Calculated properties

compound, symmetry, method, remark, result
Ni₃Sn₂S₂, "R3̄m, #166", DFT (PBE), -, "unit cell volume (hexagonal axes, Z = 3) 354.0 Å³; volume per atom 16.86 Å³"
Fe₅MoGe₂, "P4̄m2, #115", r2SCAN meta-GGA, -, cell volume V (8 atoms) 104.3 Å³
Hf₂SbTe₂, "R3̄m, #166", r2SCAN+rVV10, -, unit cell volume (hexagonal axes) 421.8 Å³; number of atoms in the cell 15
CaMgBe4P4, P-3m1, r2SCANh, -, cell volume 151.0 Å³; number of formula units Z 1
Ti₄CuZn, "P4/mmm, #123", LAK, -, unit cell volume (6 atoms) 97.82 Å³
Ta6WPd, I4/mmm, HSE06 hybrid DFT, -, unit cell volume 277.2 Å³; number of atoms in the cell 16
AlB2-type lutetium diboride, -, DFT (PBE), -, unit cell volume 33.53 Å³; number of atoms in the cell 3; volume per atom 11.18 Å³
NaInTe₂, "I4/mcm, #140", DFT (PBEsol), -, conventional cell volume 478.3 Å³; number of atoms in the cell 16
Cs₂Sb₂STe₂Se, "P1, #1", HSE06 hybrid DFT, -, unit cell volume 357.6 Å³; number of formula units Z 1; volume per atom 44.69 Å³
MnInAl2, I4/mmm, MACE-MPA-0 (machine-learned potential), -, unit cell volume 134.1 Å³; number of formula units Z 2; volume per atom 16.76 Å³
Zn₃AlO₄, "I4̄2m, #121", DFT-LDA, -, cell volume (16 atoms) 183.0 Å³
CrRh₃O₆, "P2/c, #13", r2SCAN+U, -, unit-cell volume (Z = 4) 406.8 Å³
FeGe₂AsO₈, "Immm, #71", r2SCAN+U, -, unit-cell volume (Z = 2) 230.4 Å³
MgScCu, "P6̄2m, #189", r2SCAN meta-GGA, -, unit-cell volume (9 atoms) 167.4 Å³; volume per atom 18.60 Å³
Mg2SnGeO6, R3, DFT (PBEsol), -, "conventional cell volume (hexagonal axes, 30 atoms) 311.5 Å³"
Mn₄O₅, "P2₁/m, #11", r2SCAN+U, -, volume of the conventional unit cell 205.2 Å³; number of atoms in the cell 18
In2GaAlO6, Cm, DFT (PBEsol), -, unit cell volume 224.5 Å³; number of formula units Z 2
HfNiSi₄, "R3̄m, #166", PET-OMat-S (machine-learned potential), -, conventional cell volume (hexagonal axes) 282.2 Å³; number of atoms in the cell 18
Sr3Pb2MgO8, Pm, r2SCAN meta-GGA, -, cell volume V 209.2 Å³; number of formula units Z 1
V₃MoCu₄Al₄, "I4mm, #107", r2SCAN+SOC, -, volume of the conventional unit cell 323.0 Å³; number of atoms in the cell 24
Ga2Al10AsP7Sb4, Cm, DFT (PBEsol), -, unit cell volume 1120 Å³; number of formula units Z 2; volume per atom 23.34 Å³
Mo₃WC₄, "Cm, #8", PET-OMat-S (machine-learned potential), -, conventional cell volume 181.8 Å³; number of atoms in the cell 16; volume per atom 11.36 Å³
B11 TiAg, "P4/nmm, #129", PET-OMAD-S (machine-learned potential), -, unit-cell volume 66.05 Å³; number of atoms in the cell 4; volume per atom 16.51 Å³
WTi₄C₅, "P6̄m2, #187", DFT (PBEsol), -, unit-cell volume 104.3 Å³; number of atoms in the cell 10
SrMg4Pd2, P42/mnm, r2SCAN meta-GGA, -, conventional cell volume 306.5 Å³; number of formula units Z 2; volume per atom 21.89 Å³
YNbO4, P21/c, DFT (PBE), -, conventional cell volume 159.2 Å³; number of formula units Z 2; volume per atom 13.26 Å³
NdFe4Sb12, Im-3, r2SCAN meta-GGA, -, volume of the unit cell 772.1 Å³; number of atoms in the cell 34
NbP, I41md, PET-OMAD-S (machine-learned potential), -, volume of the conventional unit cell (Z = 4) 124.6 Å³
CaHgCl2, R-3m, DFT-LDA, doubtful: it relaxed to a cell whose proportions differ from the given one's by over 8%, "volume of the conventional unit cell (hexagonal axes, Z = 3) 339.5 Å³"
La₂NdYPd₄, "Cm, #8", rVV10+U, -, cell volume V (Z = 2) 402.3 Å³
Ag2CdS4, I41/a, DFT-LDA, -, cell volume V 534.2 Å³; number of formula units Z 4; volume per atom 19.08 Å³
BeSiO₃, "Pbcm, #57", HSE06 hybrid DFT, -, volume of the conventional unit cell 211.2 Å³; number of formula units Z 4; volume per atom 10.56 Å³